orthorhombic V$_{12}$CoGe$_{3}$ [Pmmm, No. 47] | r²SCAN | electric field gradient V$_{zz}$ at Co: 0.60 ×10²¹ V/m² | η of the EFG at Co: 0.88 | absolute value of the nuclear quadrupole coupling constant of cobalt: 6.05 MHz | highest-frequency Co NQR line: 1.19 MHz
monoclinic La$_{4}$Al [C2/m, No. 12] | r²SCAN | electric field gradient V$_{zz}$ at Al: 1.12 ×10²¹ V/m² | absolute value of the nuclear quadrupole coupling constant of aluminum: 3.98 MHz | highest-frequency Al NQR line: 1.19 MHz